First-principles data

| Formula | Symmetry | Method | Unit cell volume [Å³] | Number of atoms in the cell | Volume per atom [Å³] |
|---|---|---|---|---|---|
| HgZn$_{3}$S$_{2}$Se$_{2}$ | Pm, No. 6 | LDA | 173.1 | 8 | 21.64 |